BaAu2 in Cmmm was studied in SOGGA, where its unit-cell volume equals 159.6 Å³ and its number of atoms in the cell equals 6.
Co3S4 in Fd-3m was studied in DFT (r2SCAN), where its unit-cell volume equals 844.5 Å³ and its number of atoms in the cell equals 56.
Within hybrid DFT (HSE06), rhombohedral Al<sub>3</sub>In<sub>4</sub>N<sub>2</sub>Sb<sub>5</sub> in R3m, rhombohedral is found to have a volume of the conventional unit cell (hexagonal axes) of 1113 Å³ and a number of formula units Z of 3.
Within r2SCAN+rVV10, tetragonal Bi<sub>4</sub>As<sub>2</sub>S<sub>3</sub> in P4/mmm, tetragonal is found to have a unit cell volume of 232.1 Å³ and a number of formula units Z of 1.